{"formula": "Nb4W", "sg": "#166", "xc": "optB88-vdW", "volume of the conventional unit cell (hexagonal axes, Z = 3) [Å³]": 263.4}
{"formula": "HfZr2Nb6Mo3", "sg": "#65", "xc": "r2SCAN meta-GGA", "volume of the conventional unit cell (24 atoms) [Å³]": 443.2}